At the PBEsol+DMFT level, Ca substituting for Li in LiBa2RuO6 (space group R-3m) (1 in 4) shows a maximum dynamically screened moment of a d shell in the paramagnetic state of 1.536 Bohr magnetons and a largest instantaneous d-shell magnetic moment of 2.117 Bohr magnetons.
At the DFT (LDA) level, HfCo₂In (space group No. 71) shows a mean density of states in a window of roughly ±0.4 eV centred on EF of 0.719 states/eV per atom, a spin polarization near EF of 10.06 % and a largest local magnetic moment (spin contribution) of 0.513 Bohr magnetons.
At the DFT (r2SCAN) level, La₃Rh₂Ga₂ (space group No. 57) shows a Ga 4s orbital occupancy per atom of 1.2, a centroid of the occupied Ga 4s PDOS (EF = 0) of -6.37 eV, a Ga 4p orbital occupancy per atom of 2.1 and a centroid of the occupied Ga 4p PDOS (EF = 0) of -1.89 eV.
At the DFT (r2SCAN) level, URh₂Si₂ (space group No. 139) shows a U 6d orbital occupancy per atom of 2.8, a centroid of the occupied U 6d PDOS (EF = 0) of -3.35 eV, a U 5f orbital occupancy per atom of 2.9, a centroid of the occupied U 5f PDOS (EF = 0) of -0.85 eV, a Rh 4d orbital occupancy per atom of 8.3 and a centroid of the occupied Rh 4d PDOS (EF = 0) of -3.57 eV.